Y8GeP3Te3 (R-3m) by r2SCAN+rVV10 → unscreened intraband plasma energy 2.88 eV, lowest principal unscreened plasma frequency 2.03 eV, lowest plasmon energy ħω_pl 15.70 eV, solar-weighted absorptance of an optically thick sample 63 %, luminous transmittance of a 10 nm thick film 53 %, width of the photon-energy range with hyperbolic dispersion 0.00 eV
Sr3Pd2Ag3 (Cmcm) by DFT (r2SCAN) → unscreened intraband plasma energy 3.19 eV, lowest principal unscreened plasma frequency 2.78 eV, lowest plasmon energy ħω_pl 8.15 eV, plasmonic quality factor −ε_1/ε_2 at 633 nm 0.37, solar-weighted absorptance of an optically thick sample 43 %, luminous transmittance of a 10 nm thick film 39 %
W2RhPt5 (Amm2) by DFT (r2SCAN) → unscreened intraband plasma energy 3.83 eV, lowest principal unscreened plasma frequency 2.46 eV, solar-weighted absorptance of an optically thick sample 37 %, luminous transmittance of a 10 nm thick film 12 %, width of the photon-energy range with hyperbolic dispersion 0.00 eV, average interband ε₂ between 800 and 2500 nm 51
NiAuIn4 (P4/mmm) by DFT (r2SCAN) → unscreened intraband plasma energy 7.17 eV, lowest principal unscreened plasma frequency 6.74 eV, lowest plasmon energy ħω_pl 11.53 eV, plasmonic quality factor −ε_1/ε_2 at 633 nm 0.01, solar-weighted absorptance of an optically thick sample 28 %, luminous transmittance of a 10 nm thick film 17 %
TaMoC (C2/m) by DFT (r2SCAN) → unscreened intraband plasma energy 4.59 eV, lowest principal unscreened plasma frequency 4.13 eV, lowest plasmon energy ħω_pl 23.51 eV, solar-weighted absorptance of an optically thick sample 43 %, luminous transmittance of a 10 nm thick film 21 %, width of the photon-energy range with hyperbolic dispersion 0.00 eV
HfGe (Cmcm) by DFT (r2SCAN) → unscreened intraband plasma energy 3.78 eV, lowest principal unscreened plasma frequency 3.40 eV, lowest plasmon energy ħω_pl 18.75 eV, solar-weighted absorptance of an optically thick sample 45 %, luminous transmittance of a 10 nm thick film 23 %, width of the photon-energy range with hyperbolic dispersion 0.00 eV
Co3Ni (P4/mmm) by DFT (r2SCAN) → unscreened intraband plasma energy 7.29 eV, lowest principal unscreened plasma frequency 7.14 eV, lowest plasmon energy ħω_pl 11.91 eV, plasmonic quality factor −ε_1/ε_2 at 633 nm 0.55, solar-weighted absorptance of an optically thick sample 28 %, luminous transmittance of a 10 nm thick film 22 %
Fe4Ir2GaSi (P-4m2) by DFT (r2SCAN) → unscreened intraband plasma energy 5.12 eV, lowest plasmon energy ħω_pl 20.79 eV, plasmonic quality factor −ε_1/ε_2 at 633 nm 0.03, solar-weighted absorptance of an optically thick sample 42 %, luminous transmittance of a 10 nm thick film 21 %, width of the photon-energy range with hyperbolic dispersion 0.00 eV